First-principles data

r2SCAN meta-GGA predicts that BaBiRuO6 (P312) has an abs(m_spin) on Ru (SOC) of 1.46 μ_B.
r2SCAN meta-GGA gives MnAu₄ (Immm, #71) an abs(m_spin) on Mn (SOC) of 4.21 μ_B and a total spin magnetic moment with spin-orbit coupling of 4.30 μB per formula unit.
r2SCAN+U predicts that NaLiWF₆ (C2/c, #15) has an abs(m_spin) on W (SOC) of 0.91 μ_B and a total spin magnetic moment with spin-orbit coupling of 1.95 μB per formula unit.
r2SCAN+U gives FeSn(BO₃)₂ (P1̄, #2) an abs(m_spin) on Fe (SOC) of 3.52 μ_B.
r2SCAN meta-GGA gives SrPdPuS₃ (P2₁/m, #11) an abs(m_spin) on Pu (SOC) of 4.23 μ_B and a total spin magnetic moment with spin-orbit coupling of 4.29 μB per formula unit.
r2SCAN+rVV10 gives InCr₂V₂Te₈ (Imm2, #44) an abs(m_spin) on Cr (SOC) of 3.12 μ_B, an abs(m_spin) on V (SOC) of 1.98 μ_B, an abs(m_spin) on Te (SOC) of 0.17 μ_B and a total spin magnetic moment with spin-orbit coupling of 9.21 μB per formula unit.
r2SCAN meta-GGA gives YCm3(PO4)4 (Cm) a magnitude of the Cm spin magnetic moment with spin-orbit coupling of 6.28 μ_B and a total spin magnetic moment with spin-orbit coupling of 6.84 μB per formula unit.
r2SCAN meta-GGA predicts that NaPtUS₃ (Cmcm, #63) has an abs(m_spin) on U (SOC) of 1.30 μ_B.
r2SCAN+rVV10 predicts that Tl₃Mn₂NpSe₆ (C2/m, #12) has an abs(m_spin) on Mn (SOC) of 4.22 μ_B, an abs(m_spin) on Np (SOC) of 2.96 μ_B and a total spin magnetic moment with spin-orbit coupling of 11.87 μB per formula unit.
r2SCAN meta-GGA gives Li4AgNp3Se8 (R-3m) an abs(m_spin) on Np (SOC) of 3.19 μ_B and a total spin magnetic moment with spin-orbit coupling of 9.63 μB per formula unit.
r2SCAN+U gives perovskite TlMnF₃ an abs(m_spin) on Mn (SOC) of 4.26 μ_B.
r2SCAN+U+rVV10 predicts that Tl2PbMnCl8 (P2/m) has an abs(m_spin) on Tl (SOC) of 0.18 μ_B and an abs(m_spin) on Mn (SOC) of 4.38 μ_B.
r2SCAN+U gives Fr2UBr6 (Fm-3m) an abs(m_spin) on U (SOC) of 1.84 μ_B and a total spin magnetic moment with spin-orbit coupling of 1.90 μB per formula unit.
r2SCAN meta-GGA gives Fe₅Pd₂Pt₅ (C2/m, #12) an abs(m_spin) on Pd (SOC) of 0.22 μ_B, an abs(m_spin) on Pt (SOC) of 0.40 μ_B and a total spin magnetic moment with spin-orbit coupling of 18.23 μB per formula unit.
r2SCAN meta-GGA gives CdGeIrO₆ (P3̄1c, #163) an abs(m_spin) on Ir (SOC) of 0.95 μ_B and an abs(m_spin) on O (SOC) of 0.15 μ_B.
r2SCAN meta-GGA predicts that Tl₃Cr₂HfS₆ (C2/m, #12) has an abs(m_spin) on Cr (SOC) of 2.79 μ_B and a total spin magnetic moment with spin-orbit coupling of 6.11 μB per formula unit.
r2SCAN meta-GGA gives Ba3HfRu2O9 (P63/mmc) an abs(m_spin) on Ru (SOC) of 0.49 μ_B.
r2SCAN meta-GGA predicts that Na₃U₂TiS₆ (C2/m, #12) has an abs(m_spin) on U (SOC) of 2.17 μ_B, an abs(m_spin) on Ti (SOC) of 1.27 μ_B and a total spin magnetic moment with spin-orbit coupling of 6.77 μB per formula unit.
r2SCAN+U predicts that Li4CrNbW2O12 (P1) has an abs(m_spin) on Cr (SOC) of 2.39 μ_B.
r2SCAN meta-GGA gives Cs₂LiPuF₆ (Fm3̄m, #225) an abs(m_spin) on Pu (SOC) of 4.21 μ_B and a total spin magnetic moment with spin-orbit coupling of 4.85 μB per formula unit.
r2SCAN+rVV10 gives Tl₄PuCl₇ (C2/m, #12) an abs(m_spin) on Pu (SOC) of 4.50 μ_B.
r2SCAN meta-GGA predicts that Hf₂Fe₂Ir₂ZnAl (P4̄m2, #115) has an abs(m_spin) on Fe (SOC) of 2.35 μ_B.
r2SCAN meta-GGA predicts that Ag₂SnF₇ (C2/c, #15) has an abs(m_spin) on Ag (SOC) of 0.33 μ_B and a total spin magnetic moment with spin-orbit coupling of 0.99 μB per formula unit.
r2SCAN+rVV10 predicts that Rb₂PuSnTe₄ (P2/m, #10) has an abs(m_spin) on Pu (SOC) of 4.59 μ_B and a total spin magnetic moment with spin-orbit coupling of 4.36 μB per formula unit.